Calculated properties

formula	system	theory	remark	standard deviation of the (+1/0) trap level above EV among sites [eV]	standard deviation of the (0/-1) trap level above EV among sites [eV]
amorphous SiO2	interstitial Br	HSE	this method failed its lab check; a learned potential made the glass; HSE06 spreads holes too much in silica	0.30	0.19